crystal; space group; method; remark; magnetic moment [μB per formula unit]
cesium magnesium chloride Cs2MgCl4; Pnma; r²SCAN+rVV10; -; 0.00
FeO; P42/mmc; GGA-PBEsol; not the ground state; 2.14
chalcopyrite AgGaSe2; -; r²SCANh; -; 0.00
MnCo6Ga6 intermetallic; Immm; r²SCAN; another spin order may be lower; 13.03